Computed values

Calculations on PbSb2O6-type SrSb2O6 in P-31m (temperature: 300, carriers: electrons, doping: 19) with AMSET in r2SCAN with spin-orbit coupling yield an AMSET-calculated electron mobility μ$_e$ at 300 K of 43 cm² V⁻¹ s⁻¹, an n-type Seebeck coefficient S (10¹⁹ cm⁻³, 300 K, AMSET) of -169 μV/K and an n-type PF_max at 300 K calculated with AMSET of 3.1 μW/(cm K²).